Computed values

* Sr₂ZnIn₃ [Pmm2]: r2SCAN meta-GGA wavelength (dip in reflectance) 440 nm, reflectance (dip in reflectance) 40 %
* Nb₂IrTe₆ [C2/m]: r2SCAN+rVV10 wavelength (dip in reflectance) 570 nm, reflectance (dip in reflectance) 34 %
* SrCo₂Sb₂ [I4/mmm]: r2SCAN meta-GGA wavelength (dip in reflectance) 410 nm, reflectance (dip in reflectance) 32 %
* Ba₄Ge₂Bi₅ [P2/m]: r2SCAN+rVV10 wavelength (dip in reflectance) 720 nm, reflectance (dip in reflectance) 42 %
* Ca₅Bi [Cmmm]: r2SCAN meta-GGA wavelength (dip in reflectance) 440 nm, reflectance (dip in reflectance) 39 %
* Zr₂Pd₂Au [Cmcm]: r2SCAN meta-GGA wavelength (dip in reflectance) 420 nm, reflectance (dip in reflectance) 40 %
* Hf₂IrB₂ [P4/mbm]: r2SCAN meta-GGA wavelength (dip in reflectance) 400 nm, reflectance (dip in reflectance) 41 %
* CoAl₅ [Pmma]: r2SCAN meta-GGA wavelength (dip in reflectance) 540 nm, reflectance (dip in reflectance) 61 %
* PtCu₂AuZn₄ [Pmm2]: r2SCAN meta-GGA wavelength (dip in reflectance) 390 nm, reflectance (dip in reflectance) 39 %
* Mg₂MoIr₅B₂ [P4/mbm]: r2SCAN meta-GGA wavelength (dip in reflectance) 580 nm, reflectance (dip in reflectance) 48 %
* BaMg2 [Fd-3m]: r2SCAN meta-GGA wavelength (dip in reflectance) 490 nm, reflectance (dip in reflectance) 45 %
* Sc₄PdPtCu₂ [R3̄m]: r2SCAN meta-GGA wavelength (dip in reflectance) 440 nm, reflectance (dip in reflectance) 22 %
* YbPdGa₂ [Cmcm]: r2SCAN meta-GGA wavelength (dip in reflectance) 470 nm, reflectance (dip in reflectance) 49 %
* Ti₄Fe₃Pd [P4/mmm]: r2SCAN meta-GGA wavelength (dip in reflectance) 440 nm, reflectance (dip in reflectance) 46 %
* Sr₂Au₇Sn [P4̄m2]: r2SCAN meta-GGA wavelength (dip in reflectance) 410 nm, reflectance (dip in reflectance) 38 %
* La₄TaN₅ [I4]: r2SCAN meta-GGA wavelength (dip in reflectance) 640 nm, reflectance (dip in reflectance) 13 %
* Y₄BiSb₂As [P2/m]: r2SCAN+rVV10 wavelength (dip in reflectance) 480 nm, reflectance (dip in reflectance) 36 %
* Sc₄C₂BiAs [P6̄m2]: r2SCAN meta-GGA wavelength (dip in reflectance) 740 nm, reflectance (dip in reflectance) 40 %